Computed values

| compound | space group | functional | result |
|---|---|---|---|
| CaLuZn4 | F-43m | r2SCAN meta-GGA | unit cell volume (Z = 4) 444.4 Å³ |
| NiSi2 | Fm-3m | GFN1-xTB (tight binding) | unit cell volume 179.6 Å³; number of atoms in the cell 12 |